Calculated properties

With r2SCAN, we obtain for TiV3O8 in C222, #21 a unit cell volume of 263.1 Å³, a number of formula units Z of 2 and a volume per atom of 10.96 Å³.